tetragonal Ga2TeSe2 [I41md] | HSEsol | magnetic moment per formula unit 0.00 μB
tetragonal BePt3 [P4/mmm] | r2SCAN | magnetic moment per formula unit 0.00 μB